We ran GFN1-xTB (tight binding) on monoclinic CoNi3GeSi3 (Pm) (remark: doubtful: it relaxed to a cell whose proportions differ from the given one's by over 8%) and found that its unit-cell volume is 106.0 Å³ and its number of atoms in the cell is 8.
We ran r²SCAN on Y5Bi2O6F9 (Aem2) and found that its volume of the conventional unit cell (88 atoms) is 1198 Å³.
When orthorhombic NiB (nickel monoboride) (Pnma) is calculated with r²SCAN, the cell volume (8 atoms) is 63.39 Å³.
We ran HSE on tetragonal NaAlTe2 (sodium aluminum telluride) (P-4m2) and found that its unit cell volume is 136.7 Å³ and its number of formula units Z is 1.
When rhombohedral SnTe (stannous telluride) (R3m) is calculated with r²SCANh, the unit-cell volume (hexagonal axes) is 198.6 Å³, the number of atoms in the cell is 6 and the volume per atom is 33.10 Å³.
When tetragonal GdCuHg2Cd12S16 (I-42m) is calculated with r²SCAN+rVV10, the cell volume V (64 atoms) is 1590 Å³.
We ran r²SCAN on trigonal Ba6Si (barium silicide) (P-3m1) and found that its volume of the conventional unit cell (7 atoms) is 428.8 Å³.
When tetragonal Co-Cu compound CoCu2 (I4/mmm) is calculated with GGA-PBE, the volume of the unit cell (6 atoms) is 69.81 Å³ and the volume per atom is 11.64 Å³.
When tetragonal NaLaTi2O6 (sodium lanthanum titanate) (P4/mmm) is calculated with LDA, the unit cell volume is 112.8 Å³ and the number of atoms in the cell is 10.
We ran r²SCAN+U on Er2Cu(SO4)2(TeO3)2 (P-1) and found that its volume of the conventional unit cell (21 atoms) is 275.3 Å³.
When monoclinic Bi2SSeCl2 (Cm) is calculated with LDA, the cell volume is 322.8 Å³ and the number of atoms in the cell is 12.
We ran r²SCANh on tetragonal Li5SbS (P4/mmm) and found that its cell volume V is 117.0 Å³ and its number of formula units Z is 1.